First-principles data

Formula, Space group, System, Functional, Remark, Result
La2Pt4Ga3Si, P-4m2, "neutral Pt-on-Ga antisite (5-fold site), 30-atom cell, from the pure elements", SevenNet-0 (machine-learned potential), -, E_form 0.69 eV
ZnAl, Cm, -, DFT (r2SCAN), -, "absorption cross section per particle volume (C_abs/V) for a small sphere immersed in water, 400 to 700 nm 4.9 μm²/μm³; absorption cross section per particle volume (C_abs/V) for a small sphere immersed in water, 700 to 1350 nm 0.97 μm²/μm³"
La2AgP2O, C2/m, "(110) surface, 12.1 Å film", DFT (LDA), doubtful: it includes the strain energy of another functional's geometry, surface formation energy 1.27 J/m^2
monoclinic ZrO2, P21/c, N on O's site next to N on O's site, DFT (r2SCAN), -, metastable trap level Et − Ev (+/0) 2.17 eV; metastable acceptor ionization energy (0/-) 2.34 eV; metastable trap level Et − Ev (-/2-) 1.21 eV
CaV2O6, C2/m, holes, HSE06 + spin-orbit coupling, "The holes are so heavy that they may hop rather than move in bands, which the calculation assumes", "S (300 K, doping 1e+18 cm⁻³) 800 μV K⁻¹; S (300 K, doping 1e+19 cm⁻³) 602 μV K⁻¹; S (300 K, doping 1e+20 cm⁻³) 405 μV K⁻¹; S (300 K, doping 1e+21 cm⁻³) 213 μV K⁻¹"
C28H30O2S2, P-1, at a pressure of 1 GPa, DD-RSH-CAM, -, calculated smallest valence-to-conduction band gap at the same k-point 2.522 eV
Ti3TaAl2N2, P3m1, -, DFT (r2SCAN), -, average volume per atom 13.2 Å³ per atom
P-6m2 MoP(10-11) on R-3m RbPrSe2(10-14), -, -, r²SCAN+rVV10 with HSE06 band edges, this method failed a lab check: a barrier's change between two metals on one substrate; 4f levels left out, n-type Schottky barrier 0.68 eV; p-type Schottky barrier 1.84 eV
Sb3AsS6, Pmc21, -, r²SCAN + spin-orbit coupling, "The undoped crystal's own electrons and holes change the coefficient by 10 μV/K or more up to 10¹⁸ per cm³ at 900 K, and the second set's often at heavier doping and lower temperature too. Those values hang on the gap, and on giving electrons and holes the same relaxation time. r2SCAN usually makes a gap too narrow. HSE06 gives these bands a gap of 1.42 eV", undoped conductivity σ along lattice vector a divided by scattering time τ at 600 K 0.00085 ×10¹⁸ per Ω m s; undoped conductivity σ along lattice vector a divided by scattering time τ at 900 K 0.041 ×10¹⁸ per Ω m s; undoped electrical conductivity over relaxation time along the b axis at 600 K 0.00019 ×10¹⁸ per Ω m s; undoped electrical conductivity over relaxation time along the b axis at 900 K 0.0074 ×10¹⁸ per Ω m s; intrinsic c-axis conductivity normalised by the relaxation time τ at 600 K 0.00012 ×10¹⁸ per Ω m s; intrinsic c-axis conductivity normalised by the relaxation time τ at 900 K 0.0049 ×10¹⁸ per Ω m s
ZnGa2SeSTe2, P1, under biaxial strain of -2% in the (100) plane, v2-sregTM, -, calculated smallest valence-to-conduction band gap at the same k-point 1.634 eV
Ba4Ta2O9, P63/m, "Rb_Ba defect (site 3 of 3), 1 out of 8", hybrid DFT (HSE06), -, calculated width of the largest electronic gap close to EF 4.428 eV; calculated gap between the highest occupied and lowest unoccupied levels 0.935 eV; M_tot per cell 1 μB; largest local magnetic moment (spin contribution) 0.323 μB
NiAu3, P4/mmm, -, DFT (r2SCAN), -, density of states at the Fermi level with spin-orbit coupling 0.21 per eV per atom
Mg12InSn3, P4/mmm, -, DFT (r2SCAN), -, principal component of the electric field gradient at the indium site -1.98 ×10²¹ V/m²; In quadrupolar asymmetry parameter ηQ 0.00; absolute value of eQV_zz/h at the indium nucleus 37.0 MHz; highest-frequency In NQR line 6.17 MHz
La4MgIr, F-43m, -, DFT (r2SCAN), -, interstitial electron count per f.u. 0.16
Hf8Ru3Pd, P4/mmm, -, DFT (r2SCAN), -, ΔHf -0.50 eV/atom
ZrSe1.939O0.061, P-3m1, random alloy, hybrid DFT (HSE06), "The cell didn't keep the structure that is given, since its atoms moved up to 0.9 Å from their sites, so its values are those of a distorted form", calculated SOC-corrected band gap 0.92 eV; smallest direct gap among the calculated k-points 2.17 eV
MgZrN2, I41/amd, holes, r²SCAN + spin-orbit coupling, "The undoped crystal's own electrons and holes change the coefficient by 10 μV/K or more up to 10¹⁸ per cm³ at 900 K, and the second set's often at heavier doping and lower temperature too. Those values hang on the gap, and on giving electrons and holes the same relaxation time. r2SCAN usually makes a gap too narrow. HSE06 gives these bands a gap of 1.57 eV", "S (300 K, doping 1e+18 cm⁻³) 512 μV K⁻¹; S (300 K, doping 1e+19 cm⁻³) 320 μV K⁻¹; S (300 K, doping 1e+20 cm⁻³) 159 μV K⁻¹; S (300 K, doping 1e+21 cm⁻³) 52 μV K⁻¹"
Pd9In2Sb, P4/mmm, -, DFT (r2SCAN), -, "absorption cross section per particle volume (C_abs/V) for a small sphere immersed in water, 400 to 700 nm 14 μm²/μm³; absorption cross section per particle volume (C_abs/V) for a small sphere immersed in water, 700 to 1350 nm 3.2 μm²/μm³"
Ni3Ir, Cmmm, -, DFT (r2SCAN), -, Re εr at 633 nm wavelength -13; dielectric loss factor ε″ at 633 nm wavelength 28
Sc18Co8Ga4GeSi, P4/mmm, -, DFT (r2SCAN), -, average volume per atom 17.9 Å³ per atom
Pd5Cu7, C2/m, -, DFT (r2SCAN), -, ΔHf -0.09 eV/atom
w-aluminum nitride, -, Cr_Al defect, r²SCAN with HSE06 band edges, -, acceptor ionization energy (0/-) 3.94 eV; trap depth Ec − Et (0/-) 1.66 eV; trap level Et − Ev (-/2-) 5.14 eV; trap depth Ec − Et (-/2-) 0.46 eV
LaH2I, R-3m, -, PET-OMAD-S+D3(BJ) (machine-learned potential), -, ΔHf -0.98 eV/atom
BiAlO3, C2/c, -, DFT (r2SCAN), -, average volume per atom 11.0 Å³ per atom